Simulation summary

| formula | space group | functional | result |
|---|---|---|---|
| orthorhombic Ca3Cu2Ga2 | Pbcm | DFT-r2SCAN | unit cell volume (28 atoms) 614.9 Å³ |
| tetragonal Ag4Cu3 | I4/mmm | DFT-PBEsol | unit cell volume 201.7 Å³; number of atoms in the cell 14 |
| triclinic Ca12ZrTi11(BO3)24 | P-1 | DFT-r2SCAN | unit cell volume 1261 Å³; number of atoms in the cell 120 |
| Nd63W | Fm-3m | DFT-r2SCAN | unit cell volume 8922 Å³; number of atoms in the cell 256 |
| monoclinic Y4SiAsS2 | P2/m | DFT-r2SCAN | unit cell volume 185.8 Å³; number of atoms in the cell 8; volume per atom 23.22 Å³ |
| tetragonal Hf2ZrTa3Cu2 | I4mm | PET-OMat-S (machine-learned potential) | unit cell volume (Z = 2) 294.1 Å³ |
| CrNi2In | Pm-3m | DFT-PBEsol | unit cell volume (Z = 4) 211.5 Å³; volume per atom 13.22 Å³ |
| monoclinic CsFeTiO4 | Cm | r²SCAN+U | unit cell volume (Z = 2) 291.1 Å³ |
| tetragonal MgLa3Al2 | P4/mmm | DFT-PBEsol | unit cell volume 165.0 Å³; number of atoms in the cell 6; volume per atom 27.50 Å³ |
| Fe7Co6Ni | P2/m | DFT-PBE | unit cell volume (Z = 1) 161.5 Å³; volume per atom 11.53 Å³ |
| SrZrN2 | R-3m | DFT-r2SCAN | unit cell volume (hexagonal axes, 12 atoms) 175.0 Å³ |
| chalcopyrite lithium aluminum telluride | - | DFT-r2SCAN | unit cell volume (Z = 4) 482.7 Å³ |
| rhombohedral Cd3Hg2S3Se2 | R3m | DFT-PBE | unit cell volume (hexagonal axes) 834.7 Å³; number of formula units Z 3 |
| orthorhombic BeZn2Se3 | Imm2 | DFT-r2SCAN | unit cell volume (Z = 2) 249.0 Å³ |
| 3R-tantalum disulfide | - | optPBE-vdW | unit cell volume (hexagonal axes) 183.1 Å³; number of formula units Z 3 |
| orthorhombic VW | Cmmm | DFT (LDA) | unit cell volume (4 atoms) 56.16 Å³ |